Calculated properties

r²SCAN run on Li2SeO4 [R-3] finished: highest polar longitudinal frequency = 945 cm-1
r²SCAN with HSE06 band edges run on Ca3Al2O6 [I4/mmm], F_O, 8g (0, 0.5, 0.08) finished: emission width at 300 K (hole capture at charge 0) = 0.78 eV